* Y3MgZn4 (space group R-3m, No. 166): r2SCAN+rVV10 magnetic moment 0.00 μB per atom
* MgFe2SnO6 (space group R3, No. 146), temp. 600 K: r2SCAN+U lattice heat conductivity 4.8 W m⁻¹ K⁻¹, isotopically pure lattice thermal conductivity 4.9 W m⁻¹ K⁻¹, lattice thermal conductivity at a grain size of 100 nm 3.5 W m⁻¹ K⁻¹, lattice thermal diffusivity 1.3 mm²/s, CV/V 3.58 MJ/(m³ K), anharmonic linewidth/frequency (heat-capacity-weighted, %) 3.5
* Y5AgTe4 (space group I4/m, No. 87), temperature: 300, mass of: Ag, mass: 63.5: Boltzmann equation in r2SCAN+rVV10, with Ag's mass set to 63.5 (remark: without scattering by electrons; metallic, and in good metals electrons carry most of the heat; the lattice part leaves out scattering by electrons, so may be too high) phonon thermal conductivity along the b axis at T = 300 K from r²SCAN Boltzmann transport calculations with the mass of one atomic species modified 12.04 W m⁻¹ K⁻¹, c-axis lattice thermal conductivity at 300 K from the Boltzmann transport equation in r2SCAN with the atomic mass of one element altered 18.03 W m⁻¹ K⁻¹
* Zn4TeS3 (space group Pmn21): r2SCAN+rVV10 computed energy gap 2.30 eV
* Sr3WO6 (space group P21/c): HSE computed Eg (direct) 4.75 eV, computed fundamental gap including spin–orbit effects 4.50 eV, computed minimum vertical band gap in the presence of SOC 4.70 eV
* VNb2CN2 (space group Amm2, No. 38): GGA-PBEsol minimum optical phonon frequency ω_min at the Γ point (imaginary modes negative) 226.1 cm⁻¹, total EPC strength λ 0.282, electron MFP at 300 K 5.946 nm
* WIr2Ga (space group P4/mmm, No. 123): WC D(E) averaged from about 0.2 eV below to about 0.2 eV above EF 0.362 states/eV per atom, ⟨vF⟩ 6.845 10⁵ m/s
* B substituting for Si at the Al(001)/Si(001) interface, impurity sheet density 1.69×10¹⁴ cm⁻²: HSE (remark: a lone dopant may differ; an idealized interface; the same calculation in r2SCAN failed its lab check) ΦBn 0.97 eV, barrier height for hole injection from the contact 0.18 eV
* MgTi3N4 (space group I4/mmm, No. 139): r²SCAN atomic volume 9.5 Å3/atom
* Y4N2STeSe (space group Cm, No. 8): WC electron effective mass m* 0.57 m₀
* Y3GaAl2 (space group P-3m1, No. 164): r²SCAN real dielectric function ε1(633 nm) -2.3, absorptive part ε2 of the complex permittivity for 633 nm light 32
* Ca2ZrO4 (space group Pbam, No. 55), point defect Zr_Ca: r2SCAN with HSE06 band edges (remark: further charges may be stable) number of unpaired electrons (q = +2) 0.00, number of unpaired electrons (q = +1) 1, number of unpaired electrons (q = 0) 0.00
* CuPdAg4 (space group C2/m, No. 12): HISS minimum optical phonon frequency ω_min at the Γ point (imaginary modes negative) 72.04 cm⁻¹
* CoBrF (space group C2/m, No. 12): r2SCAN+U+rVV10 hull distance 65 meV atom⁻¹, ρ 4.77 g cm⁻³
* Ag2Ga2TeS3 (space group C2): r²SCAN occupied Te 5s band center relative to the valence band maximum -10.88 eV, number of electrons in occupied 5p states per Te atom 4.4, occupied Te 5p band center relative to the valence band maximum -2.23 eV, number of electrons in occupied 3p states per S atom 4.7, occupied S 3p band center relative to the valence band maximum -3.24 eV
* Cu2HgIn2S5 (space group Cm), Li on Hg's site: r2SCAN with HSE06 band edges acceptor ionization energy (−/0) 0.41 eV, (−/0) thermodynamic transition level below the conduction band edge 0.33 eV
* C6H4BF3N2Se (space group P-1, No. 2): r2SCAN+rVV10 number of electrons in occupied 2p states per C atom 2.8, occupied C 2p band center relative to the valence band maximum -4.63 eV, number of electrons in occupied 1s states per H atom 0.7, occupied H 1s band center relative to the valence band maximum -5.37 eV, number of electrons in occupied 2p states per B atom 0.9, occupied B 2p band center relative to the valence band maximum -6.57 eV
* Hf3TiS5Se3 (space group Cm, No. 8), free-standing 2D crystal, 2 monolayers: rVV10 cleavage energy 0.40 J m-2
* AtCl3 (space group Cmc21, No. 36), sheared by +5.4% between the [100] and [001] axes: PET-MAD-S 1.6+D3(BJ) (machine-learned potential) (remark: doubtful: it relaxed to a cell whose proportions differ from the given one's by over 8%) minimum optical phonon frequency ω_min at the Γ point (imaginary modes negative) 36.95 cm⁻¹
* LiPuO2(AsO4) (space group P-1): r²SCAN magnitude of the Pu spin magnetic moment with spin-orbit coupling 1.51 μ_B, total spin mag. moment incl. SO coupling 1.86 μB per formula unit
* tungsten(110)/magnesium carbonate (10−14) interface: r2SCAN+rVV10 (remark: this method failed its lab check) work of separation (WoS) 0.68 J m-2, work of adhesion (capped at twice the metal surface energy) 0.68 J m-2, Young's contact angle 146 deg
* Ba6Mg19Al5 (space group F-43m, No. 216): r²SCAN maximum local magnetic moment 0.75 μ_B, μ0M 0.05 T, magnitude of the spin polarization at the Fermi level 13 %
* sillenite-type Bi12SiO20: r²SCAN (remark: signs depend on the cell's orientation) ionic contribution to the electro-optic coefficient r41 2.76 pm/V
* TaFeB (space group P-62m, No. 189): r²SCAN elongation of the crystal's equilibrium form 1, flatness of the minimum-surface-energy crystal shape 1, surface area fraction of the dominant form on the equilibrium crystal shape 42 %, area-weighted mean surface energy from the Wulff construction 3.406 J m-2, formation energy of a 5 nm nanoparticle -0.276 eV atom⁻¹, degree of sphericity of the equilibrium crystal habit 0.97
* Tm5In3 (space group P63/mcm, No. 193): r²SCAN real dielectric function ε1(633 nm) -2.1, absorptive part ε2 of the complex permittivity for 633 nm light 19
* Hf3Zr3IrBi2 (space group P-62m, No. 189): r²SCAN (remark: metallic, and in good metals electrons carry most of the heat) bulk/shear modulus ratio 1.90, compressional wave velocity 4.18 km s⁻¹, sound velocity vT (shear mode) 2.33 km s⁻¹, average elastic wave velocity vm 2.59 km s⁻¹, Debye temperature 274 K, κL,min 0.62 W m⁻¹ K⁻¹
* Zr5Cd4PbB8(0001) (space group P-6m2, No. 187): r²SCAN (remark: perhaps lowered by a distortion) surface formation energy 0.27 J m-2
* zinc-blende GaN: DD-RSH-CAM with spin-orbit coupling computed difference between the lowest direct and fundamental band gaps (E_dir − Eg) in DD-RSH-CAM 0.00 eV
* PrFe4P12 (space group Im-3): HSE C33 355 GPa, C44 128 GPa, C66 128 GPa
* praseodymium hexaboride (111) (Pm-3m) covered by Ti3B4(001) (Immm): r2SCAN+rVV10 work of interfacial separation 2.53 J m-2, smallest cross-interface atomic separation 1.90 Å, V_CPD -0.301 eV
* Cs2LiAlBr6 (space group Fm-3m, No. 225): HSE computed Eg (direct) 3.60 eV, computed fundamental gap including spin–orbit effects 3.48 eV, computed minimum vertical band gap in the presence of SOC 3.48 eV
* Ti6O(0001) (P-31c) covered by sodium(110) (Im-3m), lattice match 2: r2SCAN+rVV10 work of interfacial separation 1.37 J m-2, smallest cross-interface atomic separation 3.02 Å, V_CPD -1.71 eV